First-principles data

When AuFe$_4$Zr [F$\bar{4}$3m] (-1.5% (001) biaxial strain) is calculated with PBEsol+DMFT, the Sommerfeld coefficient γ is 182.52 mJ/(mol K²).
When CGeHfNb [P$\bar{3}$m1] (keeping the HfNbCSn lattice) is calculated with PBEsol+DMFT, the Sommerfeld coefficient γ is 3.188 mJ/(mol K²).
We ran PBEsol+DMFT on C54 TiGe2 [Fddd] (-1% biaxial strain in the (001) plane) and found that its Sommerfeld coefficient γ is 2.940 mJ/(mol K²).
We ran PBEsol+DMFT on ThCr2Si2-type Co$_2$LaP$_2$ (P = 6 GPa) and found that its Sommerfeld coefficient γ is 27.300 mJ/(mol K²). In the lab, Co2LaP2 (I4/mmm) at ambient pressure shows a Sommerfeld coefficient of 19 mJ/(mol K²) (single crystal, C/T vs T^2 plot).
We ran PBEsol+DMFT on Co$_2$Ni$_4$Pt [Imm2] and found that its Sommerfeld coefficient γ is 133.42 mJ/(mol K²).
When AlCo$_3$Ti$_2$ [P4/mmm] (-2.25% (001) biaxial strain, out-of-plane dimension fixed) is calculated with PBEsol+DMFT, the Sommerfeld coefficient γ is 26.460 mJ/(mol K²).
We ran PBEsol+DMFT on HfS$_8$Ti$_2$V [P3m1] and found that its Sommerfeld coefficient γ is 28.43 mJ/(mol K²).
When CsCl-type RuTi (+6.75% [110]/[001] shear strain) is calculated with PBEsol+DMFT, the Sommerfeld coefficient γ is 1.310 mJ/(mol K²).
We ran PBEsol+DMFT on Mo$_3$S$_2$Se$_2$ [C2/m] and found that its Sommerfeld coefficient γ is 18.445 mJ/(mol K²).
When the (100) facet of Al$_2$Co$_2$Ni$_3$ [C2/m] (slab thickness = 3.7 Å) is calculated with PBEsol+DMFT, the Sommerfeld coefficient γ is 155.89 mJ/(mol K²).
When HfNi$_2$Ru$_2$Ti$_2$Zr [P$\bar{4}$m2] is calculated with PBEsol+DMFT, the Sommerfeld coefficient γ is 22.960 mJ/(mol K²).
When Ni$_3$S [C2/m] (+5.4% [010]/[100] shear strain) is calculated with PBEsol+DMFT, the Sommerfeld coefficient γ is 15.128 mJ/(mol K²).